P63/mmc Ti(10-10) on P21/c CaTiSiO5(100) by r²SCAN+rVV10 => shortest distance across 1.92 Å, interface dipole 0.19 eV
cubic ZrC(100) on top of cubic ScPtSb(110) by r²SCAN+rVV10 => shortest distance across 2.30 Å, interface dipole 0.16 eV